First-principles data

Calculations on RhPtAg$_{2}$Cd$_{4}$ intermetallic (space group P4/mmm, No. 123) with r²SCAN+rVV10 yield a unit cell volume (Z = 1) of 137.9 Å³.
Calculations on rock-salt TiC with r2SCAN yield a cell volume (Z = 4) of 81.06 Å³ and a volume per atom of 10.13 Å³.